We ran r2SCAN meta-GGA on MgHg3ZnTe5 (R3m) and found that its lowest zone-centre optic mode frequency (negative when imaginary) is 16.50 1/cm.